tetragonal ordered CuIn0.5Ga0.5Te2 [I-4, #82] was studied in PET-OMAD-S (machine-learned potential), where its mean coefficient of linear thermal expansion at T = 300 K equals 8.387 ppm/K, its macroscopic Grüneisen parameter at 300 K equals 0.897, its heat capacity at constant pressure (300 K) equals 97.00 J/(mol K) and its 298.15 K entropy equals 169.92 J/(mol K). NiRh3Al4 [Im-3m] was studied in PET-OMAD-S (machine-learned potential), where its mean coefficient of linear thermal expansion at T = 300 K equals 10.50 ppm/K, its macroscopic Grüneisen parameter at 300 K equals 1.993, its heat capacity at constant pressure (300 K) equals 182.32 J/(mol K) and its 298.15 K entropy equals 207.36 J/(mol K).